According to r2SCAN+rVV10, C16H32CoN6O14 (space group P-1, triclinic) has a H–O nearest-neighbor distance of 0.97 Å, a H–C nearest-neighbor distance of 1.08 Å, a C–O nearest-neighbor distance of 1.25 Å, a nearest-neighbour spacing d(N–N) of 1.31 Å, a N–C nearest-neighbor distance of 1.36 Å and a Co–O nearest-neighbor distance of 2.07 Å.
According to r2SCAN meta-GGA, the 193Ir Mössbauer spectrum of TiNbWIr intermetallic (space group F-43m, cubic) has an iridium isomer shift referenced to metallic iridium of 1.40 mm/s and an Ir quadrupole splitting of 0.00 mm/s.
At the revTPSS level, Ti4PdCu intermetallic (space group I422, tetragonal) (remark: doubtful: it includes the strain energy of another functional's geometry) shows a formation enthalpy of -0.14 eV per atom.
At the r2SCAN+rVV10 level, amorphous Si54Al25B14Ti7 oxide (remark: a learned potential made the glass) shows a c_v (harmonic, 500 K) of 0.989 J/g·K and a c_v (harmonic, 600 K) of 1.05 J/g·K.
According to r2SCAN+U, GaSnMoO6 (space group P42nm) has a √⟨u_c²⟩ of O at 298 K of 0.063 Å and a u_rms of O perpendicular to c at 298 K of 0.073 Å.
At the r2SCAN meta-GGA level, Ca2ScPaS6 (space group P21/c) shows a mean Bader charge on calcium atoms of 1.56 e, a mean Bader charge on scandium atoms of 1.89 e, a mean Bader charge on protactinium atoms of 2.35 e and a mean Bader charge on sulfur atoms of -1.23 e.
At the r2SCAN meta-GGA level, Ca6N3HBr2 (space group P-3m1, trigonal) shows a ⟨V_Bader⟩(Ca) of 13.5 Å³, a ⟨V_Bader⟩(N) of 21.3 Å³, a ⟨V_Bader⟩(H) of 16.5 Å³ and a ⟨V_Bader⟩(Br) of 32.4 Å³.
According to HSE06 + SOC, holes in ordered Cd0.25Zn0.75Se (space group P-43m, cubic) has a maximum PF/τ at 600 K with a Seebeck coefficient of at least 100 μV/K in magnitude of 24 ×10¹⁰ W/(m K² s).
At the r2SCAN meta-GGA level, Ag2Au4In3 intermetallic (space group C2/m, monoclinic) shows a CIELAB lightness L* of 90, an a* (CIELAB colour) of -1, a b* value of 1 and a C*_ab of 2.
According to HSEsol, Ca3Sr3As4P2 (space group P-62m, hexagonal) has a theoretical E_g^dir of 1.441 eV.
At the r2SCAN meta-GGA level, HfNi5 (space group F-43m) shows a formation enthalpy of -0.32 eV per atom.
According to G0W0@r2SCAN, InAlSeS2 (space group Cc, monoclinic) (start: r²SCAN, carriers: electrons) has a minimum eigenvalue of the G0W0 electron effective mass tensor of 0.25 m_e, a largest principal electron effective mass (G₀W₀) of 0.32 m_e, a G0W0 electron density-of-states effective mass of 0.28 m_e, an assured DOS mass m_d* for electrons from G₀W₀ of 0.28 m_e, an electron complexity factor (G0W0) of 1 and an assured Fermi surface complexity factor for electrons from G0W0 of 1.